Simulation summary

We ran r2SCAN meta-GGA on trigonal AuB [P3̄m1] and found that its mean atomic volume is 13 Å^3/atom.
We ran HISS on tetragonal Al₂WZn [I4̄m2] (at 5 GPa) and found that its mean atomic volume is 14 Å^3/atom.